First-principles data

Q: What does r2SCAN give for Ca2RuSn3 in P63/mmc?
A: The volume-normalised absorption cross-section of a small spherical particle in water over 400–700 nm is 12 μm²/μm³ and the volume-normalised absorption cross-section of a small spherical particle in water over 700–1350 nm is 2.3 μm²/μm³.

Q: What does r2SCAN give for the (113) face of ScTi₂Ni₄Pd₅ in P4/mmm, tetragonal (nonmagnetic calculation)?
A: The surface energy σ is 2.0 J m-2.